According to r²SCAN, monoclinic BaMgIn (space group C2/m) has a unit cell volume of 406.1 Å³, a number of atoms in the cell of 12 and a volume per atom of 33.84 Å³.
According to HISS, tetragonal Zn₅Ag (space group P4/mmm) has a volume of the conventional unit cell (Z = 1) of 90.99 Å³.
According to SG4, monoclinic Cu₂Al₂SeTe₃ (space group C2) has a volume of the unit cell (16 atoms) of 404.0 Å³.
At the PBEsol level, monoclinic CuSc₂CrO₆ (space group C2/m) (remark: doubtful) shows a unit-cell volume of 212.6 Å³ and a number of formula units Z of 2.